Simulation summary

Task: estimate the r2SCAN result for AmClF (space group P4/nmm).
Answer: mean Bader basin volume V_Bader of Am 20.8 Å3, mean Bader basin volume V_Bader of Cl 25.9 Å3 and mean Bader basin volume V_Bader of F 12.3 Å3

Q: What does r²SCAN+rVV10 with HSE06 band edges give for a Mg vacancy defect in Mg2CdTe3 (space group Cc) (Wyckoff position 4a (0, 0.08, 0)) (remark: further charges may be stable)?
A: The luminescence band width at 300 K for capture of an electron by the defect with charge -1 is 0.33 eV.

Q: What does r2SCAN give for Sr2MnRh4As3 (space group P-4m2)?
A: The ρλ along the worst axis is 96.9 ×10⁻¹⁶ Ω m².

Task: estimate the r²SCAN+rVV10 result for C3H5N5 (space group P21/c).
Answer: heat of formation 0.1 eV per atom

Q: What does r2SCAN give for Sr3Al3N5 (space group P-1)?
A: The mean Bader basin volume V_Bader of Sr is 17.5 Å3, the mean Bader basin volume V_Bader of Al is 4.0 Å3 and the mean Bader basin volume V_Bader of N is 19.3 Å3.

Q: What does LAK give for a neutral Zr antisite on the Sb site in ZrPd9Sb2 (space group P4/mmm) (calculated in a cell of 24 atoms)?
A: The density of states within about 0.4 eV of the Fermi energy is 0.375 states/eV per atom.

Task: estimate the r²SCAN-L result for a (010)-oriented surface of FeCo5Al6 (space group Cmmm) (18.0 Å thick layer).
Answer: density of states within about 0.2 eV of the Fermi energy 0.450 states/eV per atom

Task: estimate the r²SCAN+rVV10 result for UH12C8O6 (space group P-1).
Answer: elastic constant C45 -3.1 GPa, elastic constant C46 -0.4 GPa and elastic constant C56 -11.0 GPa